First-principles data

When rock-salt CaO (space group Fm$\bar{3}$m) is calculated with LDA, the volume of the unit cell (Z = 4) is 105.9 Å³. We ran PBEsol on AlCu$_{2}$Co$_{2}$ (space group R$\bar{3}$m) and found that its volume of the unit cell (hexagonal axes) is 167.9 Å³ and its number of atoms in the cell is 15. When AuHfB (space group Cmcm) is calculated with r2SCAN, the volume of the unit cell (12 atoms) is 168.2 Å³. When Ti2Ni8IrPtAl4 (space group P4/mmm) is calculated with PBEsol, the volume of the unit cell is 192.5 Å³ and the number of atoms in the cell is 16.